Simulation summary

Crystal	Space group	Method	Result
HfV8Mo3	P3m1, trigonal	PET-OMat-S (machine-learned potential)	unit cell volume (Z = 1) 177.8 Å³
SnGeSi4O12	C2	MACE-MPA-0 (machine-learned potential)	unit cell volume (Z = 2) 431.7 Å³
Ni2(AsO4)F	I4_1/amd, tetragonal	PBE+U	unit cell volume 401.0 Å³; number of atoms in the cell 32
α-MgSO4	-	PET-OMAD-S (machine-learned potential)	unit cell volume 266.9 Å³; number of atoms in the cell 24
Pb2Hg2STe3	P3m1	MACE-MPA-0+D3(BJ) (machine-learned potential)	unit cell volume 298.5 Å³; number of atoms in the cell 8
Sr3TaCuAs4	C2, monoclinic	PBE	unit cell volume (Z = 4) 990.4 Å³
Y3LuO3S3	Pm, monoclinic	PBEsol	unit cell volume (10 atoms) 181.6 Å³
Y2CH2	I-4m2	PET-OMat-S (machine-learned potential)	unit cell volume (10 atoms) 217.1 Å³; volume per atom 21.71 Å³